First-principles data

ScPd₄Ga₃ (space group R3) / revTPSS / total magnetic moment: 0.00 μB/formula unit